Computed values

| Crystal | System | Functional | Remark | Standard deviation over sites of the vertical level above valence band (charge +3 to +4) [eV] | Standard deviation over sites of the vertical level above valence band (charge +3 to +2) [eV] | Standard deviation over sites of the vertical level above valence band (charge +1 to +2) [eV] | Standard deviation over sites of the vertical level above valence band (charge +1 to 0) [eV] | Standard deviation over sites of the vertical level above valence band (charge 0 to +1) [eV] | Standard deviation over sites of the vertical level above valence band (charge 0 to -1) [eV] |
|---|---|---|---|---|---|---|---|---|---|
| amorphous HfO2 | interstitial C | HSE | this method missed its lab check; a learned potential made the glass | 0.48 | 0.33 | 0.46 | 0.43 | 0.22 | 0.31 |